Computed values

With HSE06, we obtain for Al5NAs4 (R3m, #160) a volume of the unit cell (hexagonal axes) of 606.4 Å³ and a number of atoms in the cell of 30. With CHGNet 0.3.0 (machine-learned potential), we obtain for wurtzite ZnSe (P63mc, #186) a unit cell volume of 94.86 Å³ and a number of atoms in the cell of 4. Calculations on Ac3SiN4F (I4/mcm, #140) with r²SCAN yield a unit cell volume of 569.2 Å³ and a number of formula units Z of 4. With GGA-PBEsol, we obtain for Mg8Ru4Al3In (Imm2, #44) a volume of the conventional unit cell (32 atoms) of 569.5 Å³ and a volume per atom of 17.80 Å³. With GGA-PBEsol, we obtain for Cd4HgSSe4 (R3m) a cell volume V (hexagonal axes) of 830.5 Å³, a number of formula units Z of 3 and a volume per atom of 27.68 Å³. Calculations on AgAuZnGeSe4 (I-4, #82) with LDA yield a cell volume V (Z = 2) of 374.2 Å³. Calculations on Cd5ZnS2Te4 (P3m1) with r2SCANh yield a conventional cell volume (Z = 1) of 365.9 Å³ and a volume per atom of 30.49 Å³. Calculations on In2GaP3 (P3m1, #156) with GFN1-xTB (tight binding) yield a cell volume V of 149.2 Å³, a number of formula units Z of 1 and a volume per atom of 24.87 Å³.